Crystal, Symmetry, Functional, Result
BaAgC4, P6/mmm, r2SCAN+rVV10, unit cell volume 201.4 Å³; number of formula units Z 2
β-boron oxide, Cmc21, DFT (r2SCAN), unit cell volume (Z = 4) 149.0 Å³
Eu2Be2GeO7, P-421m, DFT (r2SCAN), unit cell volume (24 atoms) 272.4 Å³
K2Ba3Fe8Co2As10, C2/m, DFT (r2SCAN), unit cell volume 1059 Å³; number of atoms in the cell 50
NaHgRhF6, P-31c, DFT (r2SCAN), unit cell volume 249.1 Å³; number of atoms in the cell 18
Cu2CdSe6, Pnnm, DFT (r2SCAN), unit cell volume (Z = 2) 386.3 Å³
Fe3CoPt4, C2/m, EAM (force field), unit cell volume 205.5 Å³; number of formula units Z 2; volume per atom 12.84 Å³
CaScAsF2, P63mc, DFT (r2SCAN), unit cell volume 170.1 Å³; number of atoms in the cell 10; volume per atom 17.01 Å³
BaGa2PbO6, R-3, hybrid DFT (HSE06), "unit cell volume (hexagonal axes, 30 atoms) 463.9 Å³"
TaRu3, Pm-3m, DFT (PBEsol), unit cell volume 57.24 Å³; number of atoms in the cell 4
Cu2Ni, Cmcm, DFT (r2SCAN), unit cell volume 132.4 Å³; number of formula units Z 4
BaFe2Se3, Pnma, LAK, unit cell volume 649.0 Å³; number of formula units Z 4
VW2MnB4, Pmm2, DFT (r2SCAN), unit cell volume 76.96 Å³; number of formula units Z 1; volume per atom 9.620 Å³
BaCa3Ag4Sn4, C2, DFT (PBEsol), unit cell volume 602.5 Å³; number of formula units Z 2
Al7P3Sb2As2, P1, PET-OMat-S (machine-learned potential), unit cell volume 335.4 Å³; number of atoms in the cell 14
Ru4Ni2Al5Ga, I4/mmm, PET-OMat-S (machine-learned potential), unit cell volume 315.9 Å³; number of formula units Z 2
double perovskite LiSr2ReO6, I4/m, DFT (r2SCAN), unit cell volume (20 atoms) 243.4 Å³
VWGe4, C2/m, N12, unit cell volume (12 atoms) 173.3 Å³
cesium bismuth bromide perovskite, -, DFT (PBEsol), unit cell volume (Z = 1) 531.8 Å³; volume per atom 37.99 Å³
type-I clathrate Ba4Cu3Ge20, -, LAK, unit cell volume 1291 Å³; number of formula units Z 2; volume per atom 23.91 Å³
CsCu2VS4, Ama2, r2SCAN+rVV10, unit cell volume 746.6 Å³; number of formula units Z 4; volume per atom 23.33 Å³
HfTiAg, P4/nmm, hybrid DFT (HSE06), unit cell volume 113.5 Å³; number of atoms in the cell 6
B2 ScZn, -, DFT (PBE), unit cell volume 37.64 Å³; number of atoms in the cell 2; volume per atom 18.82 Å³
Na4BaS2Cl2, P4/mmm, DFT (PBE), unit cell volume (Z = 1) 277.2 Å³